Calculated properties

Task: estimate the r2SCAN+rVV10 result for C17H19NO2S (Cc).
Answer: unit-cell volume (Z = 4) 1469 Å³ and volume per atom 9.180 Å³